Simulation summary

## Ba₃ScRu₂O₉ in P3̄m1
r2SCAN meta-GGA results
states at the Fermi level: 0.18 per eV per atom

## NaIF in I4/mmm
SevenNet-0 (machine-learned potential) results
volume: 23 Å³/atom

## Lu₂ZnO₄ in C2/m, free holes
r2SCAN + SOC results
highest power factor over relaxation time (300 K): 11 ×10¹⁰ W/(m K² s)
highest power factor over relaxation time (600 K): 19 ×10¹⁰ W/(m K² s)
highest power factor over relaxation time (900 K): 21 ×10¹⁰ W/(m K² s)

## Al3BP3Sb in Amm2
GGA-PBEsol results
lowest optical phonon at the zone centre (negative if imaginary): 81.33 cm⁻¹

## Sc₃AgAl₃Si₂ in P6̄2m
r2SCAN meta-GGA results
unscreened plasma energy of free electrons: 3.31 eV
least unscreened plasma energy over polarisations: 2.25 eV
lowest plasmon: 15.36 eV
sunlight absorbed by an opaque piece: 45 %
daylight through a 10 nm film: 20 %
width of hyperbolic range: 0.00 eV

## Au₄Ag₅InSn₂ in P3m1, neutral antisite Ag on the In sublattice, supercell size: 48 atoms, reference: pure elements
r2SCAN meta-GGA results
remark: doubtful
formation energy: -0.2 eV

## NiPt₂Al₆ in P3̄m1
GGA-PBEsol results
density: 6.89 g/cm³
states at Fermi level: 0.42 per eV per atom

## HfVF₆ in Fm3̄m
r2SCAN+U results
electron density of states mass: 1.3 m_e
effective density of conduction states at 300 K: 3.5e+19 per cm³
distance to the next conduction band of its spin: 0.00 eV
hole mass: 15 m_e
hole density of states mass: 18 m_e
effective density of valence states at 300 K: 1.9e+21 per cm³

## TlCrGeSe3 in P21/m
r2SCAN+rVV10 results
calculated least direct gap: 0.44 eV
calculated band gap with spin-orbit coupling: 0.00 eV

## N2O in Pnma, at 4 GPa
GAM results
remark: doubtful
hole mass (harmonic mean over directions): 3.777 m_e

## orthorhombic Ba₂SiO₄ (100) surface, terminated by Ba over 3 O, Si and BaO, from the bulk band edges
HSE06 hybrid DFT results
surface ionization energy: 6.0 eV

## Y₃Ag₃TiS₈ in R3̄m, free holes
HSE06 + SOC results
Seebeck coefficient at 300 K (doping 1e+18 per cm³): 618 μV/K
Seebeck coefficient at 300 K (doping 1e+19 per cm³): 420 μV/K
Seebeck coefficient at 300 K (doping 1e+20 per cm³): 224 μV/K
Seebeck coefficient at 300 K (doping 1e+21 per cm³): 51 μV/K